First-principles data

rock salt YbSe (space group #225) / vdW-DF-cx / unit cell volume (Z = 4): 190.5 Å³ / volume per atom: 23.81 Å³
B1 InN / DFT-PBEsol / unit-cell volume (8 atoms): 100.6 Å³ / volume per atom: 12.57 Å³
InB4N5 (space group I-4m2) / DFT-HSE06 / conventional cell volume: 145.7 Å³ / number of formula units Z: 2 / volume per atom: 7.285 Å³
V2CSi (space group #166) / DFT-PBEsol / volume of the conventional unit cell (hexagonal axes): 135.8 Å³ / number of atoms in the cell: 12
SrFePd3C (space group #62) / DFT-PBE / cell volume (24 atoms): 394.6 Å³
barite-type PbSO4 / rVV10 / cell volume V: 325.4 Å³ / number of atoms in the cell: 24
Ba2PbGeO6 (space group P4/mmm) / MACE-MPA-0 (machine-learned potential) / volume of the conventional unit cell (Z = 1): 144.8 Å³ / volume per atom: 14.48 Å³
BaSrCdAsP (space group #36) / r²SCAN+rVV10 / unit cell volume (Z = 4): 584.6 Å³ / volume per atom: 29.23 Å³
Co6GeSi (space group #123) / DFT-r2SCAN / unit-cell volume (8 atoms): 87.92 Å³ / volume per atom: 10.99 Å³
HfZr3CN3 (space group #221) / DFT (LDA) / cell volume V: 92.94 Å³ / number of atoms in the cell: 8
Sc2TiPt3 (space group #71) / DFT-PBEsol / unit cell volume: 206.3 Å³ / number of atoms in the cell: 12 / volume per atom: 17.19 Å³
NaAgO (space group I4/mmm) / DFT-r2SCAN / conventional cell volume (24 atoms): 407.3 Å³ / volume per atom: 16.97 Å³
CsKPtH2 (space group R3m) / DFT-r2SCAN / volume of the conventional unit cell (hexagonal axes): 434.3 Å³ / number of atoms in the cell: 15
Cu3AsSe3S (space group #160) / DFT-PBEsol / volume of the conventional unit cell (hexagonal axes): 484.3 Å³ / number of formula units Z: 3 / volume per atom: 20.18 Å³
MgSnO2 (space group #99) / MACE-MPA-0+D3(BJ) (machine-learned potential) / cell volume: 68.53 Å³ / number of atoms in the cell: 4
ZrW2O8 (space group #198) / r²SCAN+D3 (remark: D3 may have made this false) / cell volume: 776.2 Å³ / number of atoms in the cell: 44
Ta5Cr (space group #12) / HSEsol / unit cell volume (12 atoms): 200.1 Å³ / volume per atom: 16.67 Å³
V12CoPd3 (space group #202) / DFT-r2SCAN / cell volume (Z = 4): 855.4 Å³
InGaZnO4 (space group R3m) / MACE-MPA-0+D3(BJ) (machine-learned potential) / conventional cell volume (hexagonal axes): 251.7 Å³ / number of atoms in the cell: 21 / volume per atom: 11.98 Å³
Zr2SiC (space group #194) / DFT-PBEsol / conventional cell volume: 126.0 Å³ / number of formula units Z: 2 / volume per atom: 15.75 Å³
Co2PdSe4 (space group #227) / DFT-r2SCAN / unit-cell volume (56 atoms): 1018 Å³
zircon-type ScVO4 (space group #141) / DFT-PBEsol / unit cell volume (Z = 4): 279.6 Å³
AuF (space group #141) / DFT-r2SCAN / volume of the unit cell: 309.4 Å³ / number of formula units Z: 8 / volume per atom: 19.34 Å³
TaSbV2O10 (space group Amm2) / PET-OMat-S (machine-learned potential) / cell volume: 444.9 Å³ / number of atoms in the cell: 28
BaZnO2 (space group Cmcm) / r²SCAN+D3(BJ)-ATM / unit cell volume (Z = 4): 245.7 Å³ / volume per atom: 15.36 Å³
RuSi2 (space group Cmce) / DFT-r2SCAN / volume of the unit cell (Z = 16): 668.6 Å³
CsTbS2 (space group #166) / DFT-r2SCAN / conventional cell volume (hexagonal axes, Z = 3): 352.1 Å³
CuRuCoNi (space group F-43m) / DFT-PBEsol / volume of the unit cell (16 atoms): 187.4 Å³
CaAlIn (space group #139) / DFT-r2SCAN / cell volume (Z = 4): 302.4 Å³
CoCuAl (space group P3m1) / EAM (force field) (remark: doubtful: it relaxed to a cell whose proportions differ from the given one's by over 8%) / volume of the conventional unit cell: 39.30 Å³ / number of formula units Z: 1
InSn2Te3 (space group P-3m1) / r²SCAN+rVV10 / unit cell volume (Z = 1): 186.2 Å³ / volume per atom: 31.04 Å³
Sc2HfZrRh12 (space group #139) / PET-OMat-S (machine-learned potential) / unit cell volume: 487.4 Å³ / number of atoms in the cell: 32